| Compound | Space group | System | Method | Lattice thermal conductivity [W/(m K)] | Isotopically pure lattice thermal conductivity [W/(m K)] | Lattice thermal conductivity in 100 nm grains [W/(m K)] | Lattice thermal diffusivity [mm²/s] | Isochoric heat capacity [MJ/(m³ K)] | Heat capacity weighted anharmonic linewidth percent of frequency |
|---|---|---|---|---|---|---|---|---|---|
| CaMnSe2 | R-3m | at 600 K | r2SCAN | 1.3 | 1.3 | 1.2 | 0.74 | 1.78 | 7.6 |